Computed values

| compound | symmetry | system | functional | result |
|---|---|---|---|---|
| AlGa2V | I-4m2 | - | DFT-r2SCAN | distance between the nearest gallium and aluminum atoms 2.62 Å; distance between the nearest vanadium and gallium atoms 2.62 Å |
| Ag2AlPdSc4 | R-3m | - | DFT-r2SCAN | worst-axis ρ_0λ 16.4 ×10⁻¹⁶ Ω m² |
| H6NO6P2V | Cmc21 | - | r²SCAN+U+rVV10 | K/μ 1.90; longitudinal acoustic velocity 6.23 km/s; shear sound velocity 3.47 km/s; Debye-averaged speed of sound 3.86 km/s; Debye temperature θ_D 542 K; minimum phonon thermal conductivity 1.6 W/m·K |
| AsScSeY | R3m | neutral Sc monovacancy (V_Sc), 28 atoms per supercell | DFT (LDA) | density of electronic states g(E) within roughly 0.4 eV on either side of the Fermi level 0.436 states/eV per atom |
| stannite CuGaS4Zn2 | - | - | derived from AMSET without the carriers' screening of phonons (r²SCAN's bands fitted to HSE06's, with spin-orbit coupling), and from the phonons' Boltzmann equation (r²SCAN+rVV10) | n-type zT_max at 600 K with κ_lat extrapolated from 300 K 0.035 |
| RaZrO3 | Pm-3m | - | DFT-r2SCAN | band gap E_g neglecting spin-orbit coupling (r2SCAN) 3.72 eV |
| Cl4Cs2F2Pu | C2/m | - | r²SCAN+rVV10 | magnetic moment per atom 0.44 Bohr magnetons per atom |
| GaOSc3 | - | (110)-oriented slab, thickness ≈ 13 Å, indices referred to the ordered cell, Bi substituted for the outermost Sc | DFT-r2SCAN | vacuum work function 4.19 eV |